DFT results

Task: estimate the r²SCAN+rVV10 result for In2 Po4 Zn1 [I-4, no. 82].
Answer: conduction-band effective mass parallel to the ab plane 0.039 m0 and m$_{e}$* along c 0.067 m0

Q: What does r2SCAN meta-GGA give for C2 O6 Pr1 Rb1 [C2/c, no. 15]?
A: The electron effective mass m* along a direction tilted 4° from the reciprocal axis a* is 0.92 m0, the electron mass parallel to the b-axis is 1.0 m0 and the m$_{e}$* (4° from [001]) is 3.0 m0.